Computed values

r²SCAN+rVV10 with HSE06 band edges gives a HfSe2/MoS2 heterobilayer a conduction-band edge of HfSe2 above that of MoS2 of -0.578 eV.

r²SCAN+rVV10 with HSE06 band edges predicts that a WTe2/W0.25Mo0.75S2 heterobilayer has a conduction-band edge of WTe2 above that of W0.25Mo0.75S2 of 0.435 eV.

r²SCAN+rVV10 with HSE06 band edges gives an InSe/MoSi2N4 heterobilayer a conduction-band edge of InSe above that of MoSi2N4 of -0.477 eV.

r²SCAN+rVV10 with HSE06 band edges predicts that a WSeS/PtSe2 heterobilayer has a conduction-band edge of WSeS above that of PtSe2 of 0.111 eV.

r²SCAN+rVV10 with HSE06 band edges predicts that a WSSe/PtSeS heterobilayer has a conduction-band edge of WSSe above that of PtSeS of 1.19 eV.

r²SCAN+rVV10 with HSE06 band edges predicts that a SnS/SnS2 heterobilayer (remark: unreliable, as it has next to no gap) has a conduction-band edge of SnS above that of SnS2 of 1.69 eV.

r²SCAN+rVV10 with HSE06 band edges predicts that a W0.25Mo0.75S2/HfSe2 heterobilayer has a conduction-band edge of W0.25Mo0.75S2 above that of HfSe2 of 0.665 eV.

r²SCAN+rVV10 with HSE06 band edges gives a PtTeSe/GaGeTe heterobilayer a conduction-band edge of PtTeSe above that of GaGeTe of -0.596 eV.

r²SCAN+rVV10 with HSE06 band edges gives a BiOCl/PtTe2 heterobilayer (remark: unreliable, as it has next to no gap) a conduction-band edge of BiOCl above that of PtTe2 of -0.735 eV.

r²SCAN+rVV10 with HSE06 band edges predicts that Bi2Se3 on GaS has a conduction-band edge of Bi2Se3 above that of GaS of -1.87 eV.

r²SCAN+rVV10 with HSE06 band edges gives a BiOCl/PtSTe heterobilayer a conduction-band edge of BiOCl above that of PtSTe of -0.926 eV.

r²SCAN+rVV10 with HSE06 band edges predicts that a ZrSeS/MoTe2 heterobilayer has a conduction-band edge of ZrSeS above that of MoTe2 of -1.015 eV.

r²SCAN+rVV10 with HSE06 band edges predicts that WSTe on Mo0.25W0.75S2 has a conduction-band edge of WSTe above that of Mo0.25W0.75S2 of 0.899 eV.

r²SCAN+rVV10 with HSE06 band edges predicts that WTe2 on PtSSe has a conduction-band edge of WTe2 above that of PtSSe of 0.233 eV.

r²SCAN+rVV10 with HSE06 band edges gives a MoSi2N4/HgI2 heterobilayer a conduction-band edge of MoSi2N4 above that of HgI2 of 0.348 eV.

r²SCAN+rVV10 with HSE06 band edges predicts that a WSSe/HfSe2 heterobilayer has a conduction-band edge of WSSe above that of HfSe2 of 1.397 eV.

r²SCAN+rVV10 with HSE06 band edges gives a MoSSe/In2Se3-oct heterobilayer a conduction-band edge of MoSSe above that of In2Se3-oct of 1.53 eV.

r²SCAN+rVV10 with HSE06 band edges gives an YOI/HfSe3 heterobilayer a conduction-band edge of YOI above that of HfSe3 of 2.21 eV.

r²SCAN+rVV10 with HSE06 band edges predicts that a WTe2/MoTe2 heterobilayer has a conduction-band edge of WTe2 above that of MoTe2 of 0.0901 eV.

r²SCAN+rVV10 with HSE06 band edges predicts that a W0.25Mo0.75S2/MoSe2 heterobilayer has a conduction-band edge of W0.25Mo0.75S2 above that of MoSe2 of -0.271 eV.